DFT results

Task: estimate the r2SCAN+rVV10 shifted to the HSE06 gap result for KNaAgP (P21/m, No. 11).
Answer: calculated onset above band gap 0.48 eV, onset of direct absorption at 10 per μm 2.03 eV and efficiency of an ideal solar cell 0.5 μm thick by direct absorption 16.5 %

Task: estimate the DFT-PBEsol result for PtPdIn (C2/m, No. 12).
Answer: elastic Debye temperature 265.4 K

Task: estimate the DFT-r2SCAN result for SrPtF6 (R-3, No. 148).
Answer: energy above hull 36 meV/atom, cohesive energy 4.19 eV/atom, density 5.24 g/cm³ and formation energy with spin-orbit coupling -2.616 eV/atom

Task: estimate the r2SCAN shifted to the HSE06 gap result for Ca2NpTcN5 (Cmc21).
Answer: calculated onset above band gap 0.05 eV, onset of direct absorption at 10 per μm 1.12 eV, direct absorption at 589 nm 20 per μm and efficiency of an ideal solar cell 0.5 μm thick by direct absorption 30.4 %

Task: estimate the HSE06 + SOC result for the junction between InP and In0.6875Al0.3125As grown on In0.6875Al0.3125As(001).
Answer: electron barrier from the first layer into the second -0.050 eV, hole barrier from the first layer into the second -0.228 eV, calculated first layer's gap 1.259 eV and calculated second layer's gap 0.980 eV

Q: What does r2SCAN+D3(BJ)-ATM give for Cd4Hg2STe5 (P3m1, No. 156)?
A: The volume is 33.2 Å³/atom.

Q: What does r2SCAN+rVV10 give for Tl2PbHgCl6 (R3, No. 146)?
A: The mean Bader basin volume (Tl) is 34.0 Å³, the mean Bader basin volume (Pb) is 23.5 Å³, the mean Bader basin volume (Hg) is 19.6 Å³ and the mean Bader basin volume (Cl) is 31.6 Å³.

Task: estimate the HSE06+BSE result for BaGeAs2O8 (C2/m, No. 12) ((001) biaxial strain, ε = -0.8%).
Answer: binding energy of the lowest direct exciton 0.749 eV, energy of the lowest bright exciton 4.341 eV, reflectance at 589 nm 9.311 % and refractive index at 589 nm 1.878